First-principles data

Within r2SCAN, with independent particles, Sm₃Co₆Sn₅ in #71 is found to have a film's extinction coefficient k at 193 nm of 2.34, a film's refractive index n at 193 nm of 1.57 and a thickness for an optical density of 3 at 193 nm of 46 nm.
Al₅Se₈ in #166 was studied in r2SCAN+rVV10, with independent particles, where its film's extinction coefficient k at 193 nm equals 2.19, its film's refractive index n at 193 nm equals 2.67 and its thickness for an optical density of 3 at 193 nm equals 47 nm.
Within r2SCAN with the gap of HSE06, with independent particles, Li₃Y₂AlN₄ in #164 is found to have a film's extinction coefficient k at 193 nm of 1.01 and a film's refractive index n at 193 nm of 2.32.
IrPdIn₂ in #4 was studied in r2SCAN+rVV10, with independent particles, where its film's extinction coefficient k at 193 nm equals 1.97, its film's refractive index n at 193 nm equals 1.78 and its thickness for an optical density of 3 at 193 nm equals 54 nm.
Ta3Ni7 in P-1 was studied in r2SCAN+rVV10, with independent particles, where its film's extinction coefficient k at 193 nm equals 2.55 and its film's refractive index n at 193 nm equals 1.26.